Calculated properties

When monoclinic Ba2Ag2Au [#12] is calculated with DFT (r2SCAN), the width of hyperbolic range is 0.00 eV and the mean interband ε2 from 800 to 2500 nm is 27.
We ran r2SCAN shifted to the HSE06 gap on triclinic Rb2Al2O(PO4)2 [#2] and found that its refractive index at long wavelengths is 1.52, its electronic permittivity is 2.32, its refractive index at 589 nm is 1.53, its birefringence at long wavelengths is 0.013, its birefringence at 589 nm is 0.014 and its Abbe number is 82.
When Ge on the B site (GeB) in γ-LiBO2 (at the chemical potential limit most favorable to the defect) is calculated with r2SCAN with HSE06 band edges (remark: further charges may be stable), the formation energy with Fermi level at valence band top (charge +1) is -2.06 eV, the formation energy with Fermi level at valence band top (charge 0) is 3.95 eV, the formation energy with Fermi level at valence band top (charge -1) is 9.83 eV, the formation energy with Fermi level at valence band top (charge -2) is 18.38 eV and the formation energy with Fermi level at valence band top (charge -3) is 27.23 eV.
We ran DFT (r2SCAN) on monoclinic Y4Mg3Ni2 [#10] and found that its bulk modulus is 50 GPa.
We ran DFT (r2SCAN) on orthorhombic Ca2Mg5Ag4 [#69] and found that its colour CIELAB (L*) is 89, its colour CIELAB (a*) is 0.00, its colour CIELAB (b*) is 4 and its colour CIELAB (C*) is 4.
We ran DFT (r2SCAN) on tetragonal ordered Hf0.5Ti1.5As [#107] and found that its shear modulus is 71.2 GPa, its Young's modulus is 184 GPa, its Poisson ratio is 0.29, its density is 7.86 g/cm³, its hydrostatic bulk modulus is 147 GPa and its universal anisotropy index is 0.66.
We ran DFT (LDA) on an atomically thin sheet of monoclinic BiTeSe4 [#10] (thickness 1 layer) and found that its cleavage energy is 0.3 J/m2.
We ran DFT (r2SCAN) on the (101) surface of Sc3Si5 [Fdd2] (ending in Si over 2 Si and, on the other side, ending in 2 Si over Sc) and found that its mean surface energy is 1.15 J/m² and its mean tensile surface stress averaged over directions is 1.3 N/m.
We ran DFT (LDA) on cubic SiCl4 [#217] (at the lattice parameters of SiBr4) and found that its computed band gap is 6.1 eV.
We ran r2SCAN+rVV10 on the (100) surface of C10H4O4Pb [P-1] (ending in PbO (out of PbCO3) over half a plane of H, C, O, CO2 (out of PbCO3) and 2 C) and found that its outer atoms move out from slab middle (Pb) is -0.10 Å and its outer atoms move out from slab middle (O) is -0.05 Å.
We ran DFT (r2SCAN) on Si2O3 [R-3c] and found that its net magnetic moment is 0.0 μB/atom.
When monoclinic Hf2CuPd [#11] (periodic 2/2 multilayer) is calculated with DFT (r2SCAN), the mean distance from Pd to its 14 nearest neighbours is 2.993 Å and the mean distance from Cu to its 14 nearest neighbours is 2.953 Å.
When the (211) surface of Th2C3 [I-43d] is calculated with DFT (r2SCAN), the surface energy is 1.5 J/m2.
When monoclinic ordered ZrSe0.75Te1.25 [#6] is calculated with rVV10, the formation energy is -1.0 eV/atom.
When chalcopyrite CuGaTe2 (+1.5% uniaxial deformation along [100]) is calculated with PBE0, the computed band gap is 1.9 eV. In experiments on unstrained CuGaTe2 (chalcopyrite, I-42d), the band gap is 1.23 eV.
When La3GeS2 [P-3m1] is calculated with r2SCAN+rVV10, the formation energy is -2.0 eV/atom.
We ran r2SCAN+rVV10 with HSE06 band edges on a hexagonal WSe2(0001)/α-Ge3N4(10-10) junction and found that its valence offset (film less substrate) is 0.262 eV and its conduction offset (film less substrate) is -2.15 eV.
We ran DFT (r2SCAN) on orthorhombic Bi24V2O41 [#16] and found that its computed band gap with spin-orbit coupling is 1.86 eV.
When orthorhombic ordered Mg0.5Zn0.5Te [#26] is calculated with r2SCAN+rVV10, the non-polar reference's energy above the crystal is 163 meV/atom.
We ran hybrid DFT (HSE06) on triclinic LiFe2Br8 [#2] and found that its computed band gap is 1.3 eV.
We ran r2SCAN+U on tetragonal Mg6ZnVO8 [#123] and found that its mean on site force constant (Mg) is 180 N/m, its mean on site force constant (Zn) is 147 N/m, its mean on site force constant (V) is 291 N/m and its mean on site force constant (O) is 189 N/m.
When monoclinic Ti6C3S2 [#12] (-1% biaxial strain parallel to (100)) is calculated with HSEsol, the computed band gap is 0.0 eV.
When tetragonal Sc5AuGa2 [#140] is calculated with DFT (r2SCAN), the colour CIELAB (L*) is 74, the colour CIELAB (a*) is 7, the colour CIELAB (b*) is 11 and the colour CIELAB (C*) is 13.
When amorphous Zr66Ni34 is calculated with DFT (r2SCAN) (remark: a learned potential made the glass; this method failed its lab check), the total thermal conductivity at 300 K is 5.13 W/(m K), the electronic thermal conductivity at 300 K is 4.52 W/(m K) and the vibrational thermal conductivity at 300 K is 0.61 W/(m K).